compound; method; remark; result
PbSe(110)/NbO2(100) heterointerface; r2SCAN+rVV10 with HSE06 band edges; -; valence offset (film less substrate) 0.128 eV
Gd2O3(110)/Dy2O3(110) heterointerface; r2SCAN+rVV10 with HSE06 band edges; 4f levels left out; "valence offset (film less substrate) 0.06 eV; conduction offset (film less substrate) -0.04 eV"
ZnAl2S4(110)/YAlO3(100) heterointerface; r2SCAN+rVV10 with HSE06 band edges; -; "valence offset (film less substrate) 1.07 eV; conduction offset (film less substrate) -2.87 eV"
Cu2ZnSnSe4(100)/Na2O(110) heterointerface; r2SCAN+rVV10 with HSE06 band edges; -; "valence offset (film less substrate) 1.19 eV; conduction offset (film less substrate) -1.64 eV"
BaO(100)/LaSF(001) heterointerface; r2SCAN+rVV10 with HSE06 band edges; -; "valence offset (film less substrate) 1.50 eV; conduction offset (film less substrate) 2.38 eV"
Ag2SO4(011)/ZnGa2O4(110) heterointerface; r2SCAN+rVV10 with HSE06 band edges; -; "valence offset (film less substrate) 1.19 eV; conduction offset (film less substrate) -0.07 eV"
R-3 MgTiO3(10-14) on C2/c Al2Ge2O7(100); r2SCAN+rVV10 with HSE06 band edges; -; "valence offset (film less substrate) -0.659 eV; conduction offset (film less substrate) -1.05 eV"
P21/c Pb2O3(10-1) on Fd-3m ZnCr2O4(110); r2SCAN+rVV10 with HSE06 band edges; -; "valence offset (film less substrate) -0.16 eV; conduction offset (film less substrate) -2.43 eV"
Dy2O3(110)/SiC(110) [F-43m] heterointerface; r2SCAN+rVV10 with HSE06 band edges; 4f levels left out; "valence offset (film less substrate) -1.92 eV; conduction offset (film less substrate) 1.35 eV"
Pnma LaLuO3(100) on Fm-3m AgCl(100); r2SCAN+rVV10 with HSE06 band edges; -; "valence offset (film less substrate) -0.00868 eV; conduction offset (film less substrate) 4.19 eV"
CrN(100)/NiF2(101) heterointerface; r2SCAN+rVV10 with HSE06 band edges; -; "valence offset (film less substrate) 3.12 eV; conduction offset (film less substrate) -1.25 eV"
YAlO3(001)/Gd3GaO6(110) heterointerface; r2SCAN+rVV10 with HSE06 band edges; 4f levels left out; "valence offset (film less substrate) -0.117 eV; conduction offset (film less substrate) 1.91 eV"
monoclinic Ga2O3(100)/cubic CdS(100) heterointerface; r2SCAN+rVV10 with HSE06 band edges; -; "valence offset (film less substrate) -1.91 eV; conduction offset (film less substrate) 0.148 eV"
Ge(100)/BaS(100) heterointerface; r2SCAN+rVV10 with HSE06 band edges; -; "valence offset (film less substrate) 1.75 eV; conduction offset (film less substrate) -0.65 eV"
cubic ZnS(100)/AlP(100) heterointerface, lattice match 2; r2SCAN+rVV10 with HSE06 band edges; -; "valence offset (film less substrate) -0.198 eV; conduction offset (film less substrate) 0.940 eV"
P63/m Sr3GaN3(0001) on Pmn21 Ag3AsS4(010); r2SCAN+rVV10 with HSE06 band edges; -; "valence offset (film less substrate) -0.37 eV; conduction offset (film less substrate) -0.54 eV"
Fm-3m HgF2(111) on Fd-3m Ge(111); r2SCAN+rVV10 with HSE06 band edges; -; "valence offset (film less substrate) -1.88 eV; conduction offset (film less substrate) -0.0691 eV"
Ge3N4(10-10)/CuGaS2(101) heterointerface; r2SCAN+rVV10 with HSE06 band edges; -; "valence offset (film less substrate) -0.884 eV; conduction offset (film less substrate) 0.755 eV"
Pnma YF3(010) on F-43m BeSe(110); r2SCAN+rVV10 with HSE06 band edges; -; "valence offset (film less substrate) -5.82 eV; conduction offset (film less substrate) 1.16 eV"
BeTe(110)/Ca4Sb2O(001) heterointerface; r2SCAN+rVV10 with HSE06 band edges; -; "valence offset (film less substrate) -1.46 eV; conduction offset (film less substrate) -0.438 eV"
InGaSb2(112) [zincblende (110)]/Sc2S3(001) heterointerface; r2SCAN+rVV10 with HSE06 band edges; -; "valence offset (film less substrate) 1.44 eV; conduction offset (film less substrate) -0.38 eV"
cubic CdS(110)/MoSe2(0001) heterointerface; r2SCAN+rVV10 with HSE06 band edges; -; "valence offset (film less substrate) -1.05 eV; conduction offset (film less substrate) -0.344 eV"
Ag2SO4(001)/Ba2ZrO4(001) heterointerface; r2SCAN+rVV10 with HSE06 band edges; -; "valence offset (film less substrate) -0.433 eV; conduction offset (film less substrate) -1.88 eV"
P21/m HfSe3(001) on I-42d AgInTe2(110); r2SCAN+rVV10 with HSE06 band edges; -; "valence offset (film less substrate) -0.324 eV; conduction offset (film less substrate) -0.294 eV"
Ca2SiO4(100)/hexagonal CdSe(11-20) heterointerface; r2SCAN+rVV10 with HSE06 band edges; -; "valence offset (film less substrate) -1.46 eV; conduction offset (film less substrate) 3.01 eV"
AlAs(110)/trigonal GeO2(10-10) heterointerface; r2SCAN+rVV10 with HSE06 band edges; -; "valence offset (film less substrate) 2.96 eV; conduction offset (film less substrate) -0.49 eV"
Bi4Si3O12(110)/cubic LaAlO3(110) heterointerface; r2SCAN+rVV10 with HSE06 band edges; -; valence offset (film less substrate) 0.02 eV
Ga2AsP(001) [zincblende (100)]/AlP(100) heterointerface, lattice match 2; r2SCAN+rVV10 with HSE06 band edges; not checked against measurements; "valence offset (film less substrate) 1.02 eV; conduction offset (film less substrate) 0.51 eV"
Ag2O(110)/CuInSe2(110) heterointerface; r2SCAN+rVV10 with HSE06 band edges; -; "valence offset (film less substrate) -0.243 eV; conduction offset (film less substrate) 0.0459 eV"
CsF(100)/BaZrO3(100) heterointerface; r2SCAN+rVV10 with HSE06 band edges; -; "valence offset (film less substrate) -2.15 eV; conduction offset (film less substrate) 0.514 eV"
CdO(100)/InSe(0001) [P-6m2] heterointerface; r2SCAN+rVV10 with HSE06 band edges; -; "valence offset (film less substrate) 0.23 eV; conduction offset (film less substrate) 0.01 eV"
CuInSe2(101)/MoSe2(0001) heterointerface; r2SCAN+rVV10 with HSE06 band edges; -; "valence offset (film less substrate) 0.05 eV; conduction offset (film less substrate) -0.61 eV"